Calculated properties

Pt<sub>2</sub>NiCdO<sub>6</sub> (space group Cmmm); r2SCAN+U; distance to the convex hull 35 meV/atom; mass per unit volume 9.76 g cm⁻³; formation energy with SOC -0.974 eV/atom
Al<sub>2</sub>Cs<sub>4</sub>S<sub>5</sub> (space group P-1); r2SCAN+rVV10; distance to the convex hull 0.0 meV/atom; atomization energy per atom 3.91 eV/atom; mass per unit volume 3.51 g cm⁻³
Sb<sub>2</sub>TeSe<sub>2</sub> (space group R3m); r2SCAN+rVV10; distance to the convex hull 9 meV/atom; atomization energy per atom 2.93 eV/atom; mass per unit volume 6.05 g cm⁻³; formation energy with SOC -0.224 eV/atom
PtS<sub>2</sub> (platinum(IV) sulfide) (space group P2<sub>1</sub>/c); r2SCAN+rVV10; distance to the convex hull 65 meV/atom; atomization energy per atom 4.47 eV/atom; mass per unit volume 7.37 g cm⁻³; formation energy with SOC -0.355 eV/atom; vs experiment: PtS2 (P-3m1): cohesive energy 4.25 eV per atom (heats of formation), density 7.66 g/cm³ (298 K), formation enthalpy -26.4 kcal/mol, or -0.382 eV/atom (298 K)